r2SCAN+rVV10 gives monoclinic Tl2CeAg2S4 [No. 12] a C11 of 79.8 GPa, a C12 of 33.4 GPa, a C13 of 33.1 GPa, a C22 of 83.9 GPa, a C23 of 34.3 GPa and a C33 of 58.1 GPa.
DFT-r2SCAN gives Zr4ON [C2/c] a C44 of 67.0 GPa, a C55 of 78.3 GPa, a C66 of 13.6 GPa, a C15 of -3.6 GPa, a C25 of 0.5 GPa and a C35 of -3.8 GPa.
r2SCAN+rVV10 gives CsInSb [C2/m] a C11 of 64.8 GPa, a C12 of 9.0 GPa, a C13 of 14.0 GPa, a C22 of 45.6 GPa, a C23 of 16.1 GPa and a C33 of 27.8 GPa.
DFT-r2SCAN predicts that triclinic Ca2B8O13(OH)2 [No. 2] has a C45 of -4.2 GPa, a C46 of 2.6 GPa and a C56 of 19.8 GPa.
DFT-r2SCAN gives rhombohedral RbHoO2 [No. 166] a C11 of 204 GPa, a C12 of 56.0 GPa, a C13 of 37.1 GPa, a C33 of 163 GPa, a C44 of 35.2 GPa and a C14 of 6.9 GPa.
r2SCAN+rVV10 gives triclinic C2H8Cl3CuN [No. 2] a C24 of -6.2 GPa, a C25 of -0.4 GPa, a C26 of 0.4 GPa, a C34 of 0.7 GPa, a C35 of 0.4 GPa and a C36 of -0.4 GPa.
DFT-r2SCAN predicts that tetragonal Sc2S [No. 129] has a C11 of 149 GPa, a C12 of 65.3 GPa, a C13 of 51.8 GPa, a C33 of 97.2 GPa, a C44 of 51.0 GPa and a C66 of 87.3 GPa.
DFT-r2SCAN predicts that La4InGa [C2/m] has a C46 of -0.1 GPa.